Q: What does r²SCAN+rVV10 give for LiBa2GaS4 (space group #11) (300 K)?
A: The lattice thermal conductivity (a) is 0.90 W/(m K), the lattice thermal conductivity (b) is 0.95 W/(m K) and the lattice thermal conductivity (c) is 1.1 W/(m K).

Q: What does r²SCAN+rVV10 give for FrYTe2 (space group R-3m)?
A: The electron mass (in the ab plane) is 0.42 m_e and the electron mass (along c) is 0.57 m_e.

Q: What does DFT-HSE06 give for SrPd(PO4)2 (space group #147)?
A: The calculated least direct gap is 3.43 eV and the calculated band gap with spin-orbit coupling is 3.30 eV.

Task: estimate the r²SCAN+rVV10 result for the tetragonal CdAs2(110)/orthorhombic Sn2S3(001) interface.
Answer: work of separation 0.32 J/m², shortest distance across 2.66 Å and interface dipole 0.00 eV

Task: estimate the r²SCAN+rVV10 result for α-gallium germanium telluride.
Answer: barrier to sliding 1.80 meV/Å² and barrier to sliding, at the harder gap if there are two 1.80 meV/Å²

Q: What does DFT-r2SCAN give for ScIrAl2 (space group #63)?
A: The energy of formation is -0.92 eV per atom.

Q: What does DFT-r2SCAN give for NiRhCuGe (space group #216)?
A: The volume is 12.3 Å³ per atom.

Q: What does DFT-r2SCAN give for the (10-14) MgPdO3 surface (space group #161) (O termination above Mg, from the bulk band edges)?
A: The surface electron affinity is 4.94 eV.

Task: estimate the r²SCAN+rVV10 result for Ba2LaMnSe5 (space group Cmc21).
Answer: elastic constant (C44) 12.5 GPa, elastic constant (C55) 30.4 GPa and elastic constant (C66) 22.3 GPa

Q: What does DFT-r2SCAN give for LaRhAl (space group Pbcm)?
A: The states at the Fermi level per eV per atom of its element (La 5d) is 0.60, the states at the Fermi level per eV per atom of its element (La 4f) is 0.061, the states at the Fermi level per eV per atom of its element (Rh 4d) is 0.26 and the states at the Fermi level per eV per atom of its element (Al 3p) is 0.31.

Task: estimate the DFT-r2SCAN result for Mn4As3 (space group #12).
Answer: bulk modulus 66 GPa

Q: What does Meep, on r²SCAN+rVV10 give for La2RuOs3 (space group #166)?
A: The wire-grid extinction ratio at 248 nm is 29.0 dB and the wire-grid transmittance at 248 nm is 50 %.

Q: What does r²SCAN+rVV10 with HSE06 band edges give for hexagonal WSe2(0001) on top of monoclinic Ba3P14(011)?
A: The valence offset (film less substrate) is 0.57 eV and the conduction offset (film less substrate) is -0.45 eV.

Task: estimate the r²SCAN, Reuss's bound at 300 K result for TaMo3Ga2C2 (space group #156).
Answer: Reuss bulk modulus at 300 K by r2SCAN 193.4 GPa

Q: What does r²SCAN with HSE06 band edges give for Mo vacancy in MgMoN2 (space group P63/mmc) (remark: further charges may be stable)?
A: The unpaired electrons (charge -1) is 1, the unpaired electrons (charge -2) is 2 and the unpaired electrons (charge -3) is 1.

Task: estimate the r²SCAN with HSE06 band edges result for Si on the Sb site (Si_Sb) in monoclinic Ba2BiSbO6 (under the most favorable growth conditions for the defect).
Answer: formation energy with Fermi level at valence band top (charge +1) 2.36 eV and formation energy with Fermi level at valence band top (charge -1) 3.83 eV

Task: estimate the HSE06+D3 result for CuCd2AlTe4 (space group #121).
Answer: net moment 0.00 μB per atom

Q: What does DFT-r2SCAN give for Ba2MgTe2F2 (space group #115)?
A: The lowest optical phonon at the zone centre (negative if imaginary) is 61.98 cm⁻¹.

Q: What does r²SCAN shifted to the HSE06 gap give for BaSiO3 (barium metasilicate) (space group #2)?
A: The refractive index at 589 nm (at 33° from b) is 1.68, the refractive index at 589 nm (nearly perpendicular to the ab plane) is 1.68 and the refractive index at 589 nm (at 48° from a) is 1.69.

Task: estimate the DFT-r2SCAN result for the (114) VMn4B3 surface (space group #140).
Answer: surface energy 2.61 J/m²

Task: estimate the PET-OMat-S (machine-learned potential) result for Ga2Al5As2Sb5 (space group #160).
Answer: shear modulus (Hill average) 30.41 GPa, Young's modulus (Hill average) 76.19 GPa, elastic constant C11 96.61 GPa, elastic constant C12 31.53 GPa, elastic constant C13 24.79 GPa and elastic constant C33 107.0 GPa

Q: What does r²SCAN+rVV10 give for AgAu2F12 (space group #2)?
A: The electrons per atom (filled shells, Ag 4d) is 9.2, the band centre from the valence band top (filled shells, Ag 4d) is -2.32 eV, the electrons per atom (filled shells, Au 5d) is 7.9, the band centre from the valence band top (filled shells, Au 5d) is -5.37 eV, the electrons per atom (filled shells, F 2p) is 5.5 and the band centre from the valence band top (filled shells, F 2p) is -2.65 eV.

Task: estimate the PET-OMAD-S (machine-learned potential) result for Na3Ir3Se5S (space group #8).
Answer: shear modulus (Hill average) 29.43 GPa, Young's modulus (Hill average) 75.94 GPa, highest zone-centre vibration of the computed cell 305.4 cm⁻¹, energy of mixing from NaIrS2 and NaIrSe2 in the R-3m structure 5.316 meV/atom, Poisson's ratio (Hill average) 0.290 and longitudinal speed of sound in a polycrystal 3.631 km/s

Task: estimate the DFT-r2SCAN result for Sr2SnSe3F2 (space group #62).
Answer: energy above hull 0.0 meV/atom, cohesive energy 4.38 eV/atom, density 5.14 g/cm³ and formation energy with spin-orbit coupling -2.352 eV/atom